Computed values

ordered Sr0.5Ca0.5 (space group Pmmn, no. 59) was studied in r²SCAN, where its atomization energy per atom equals 1.92 eV atom⁻¹ and its crystallographic density Dx equals 2.14 g/cc.